Simulation summary

Task: estimate the DFT-r2SCAN result for Co4 Ru1 Sc5 (P4/mmm, no. 123).
Answer: absorptive part of the interband relative permittivity at 0.5 eV 40, absorptive part of the interband relative permittivity at 0.75 eV 35, absorptive part of the interband relative permittivity at 1 eV 34, absorptive part of the interband relative permittivity at 1.25 eV 31, absorptive part of the interband relative permittivity at 1.5 eV 23 and absorptive part of the interband relative permittivity at 2 eV 17

Task: estimate the DFT-r2SCAN result for Al1 Ta1 Zn1 (Amm2, no. 38).
Answer: absorptive part of the interband relative permittivity at 0.5 eV 48, absorptive part of the interband relative permittivity at 0.75 eV 40, absorptive part of the interband relative permittivity at 1 eV 37, absorptive part of the interband relative permittivity at 1.25 eV 31, absorptive part of the interband relative permittivity at 1.5 eV 28 and absorptive part of the interband relative permittivity at 2 eV 24

Task: estimate the DFT-r2SCAN result for Ba1 Ga1 Zn1 (Cmce, no. 64).
Answer: absorptive part of the interband relative permittivity at 3 eV 7.3 and absorptive part of the interband relative permittivity at 5 eV 5.9

Task: estimate the DFT-r2SCAN result for Al4 Co1 Fe3 (P4/mmm, no. 123).
Answer: absorptive part of the interband relative permittivity at 0.5 eV 12, absorptive part of the interband relative permittivity at 0.75 eV 14, absorptive part of the interband relative permittivity at 1 eV 19, absorptive part of the interband relative permittivity at 1.25 eV 25, absorptive part of the interband relative permittivity at 1.5 eV 28 and absorptive part of the interband relative permittivity at 2 eV 23

Q: What does DFT-r2SCAN give for Si2 Sn2 Sr3 (Immm, no. 71)?
A: The absorptive part of the interband relative permittivity at 3 eV is 17 and the absorptive part of the interband relative permittivity at 5 eV is 5.8.

Task: estimate the r2SCAN+rVV10 result for Ag2As2Se5 (C2/m).
Answer: absorptive part of the interband relative permittivity at 0.5 eV 16, absorptive part of the interband relative permittivity at 0.75 eV 11, absorptive part of the interband relative permittivity at 1 eV 11, absorptive part of the interband relative permittivity at 1.25 eV 8.7, absorptive part of the interband relative permittivity at 1.5 eV 9.5 and absorptive part of the interband relative permittivity at 2 eV 7.0

Task: estimate the r2SCAN+rVV10 result for Se4 Zr3 (P6_3/m, no. 176).
Answer: absorptive part of the interband relative permittivity at 0.5 eV 34, absorptive part of the interband relative permittivity at 0.75 eV 27, absorptive part of the interband relative permittivity at 1 eV 27, absorptive part of the interband relative permittivity at 1.25 eV 21, absorptive part of the interband relative permittivity at 1.5 eV 9.4 and absorptive part of the interband relative permittivity at 2 eV 5.5

Q: What does DFT-r2SCAN give for Ba3 Ga2 Ge1 Si1 (Imm2, no. 44)?
A: The absorptive part of the interband relative permittivity at 3 eV is 13 and the absorptive part of the interband relative permittivity at 5 eV is 6.7.